First-principles data

Within SevenNet-l3i5+D3(BJ) (machine-learned potential), Ga2SiO5 in #58 is found to have a unit cell volume (Z = 4) of 379.6 Å³.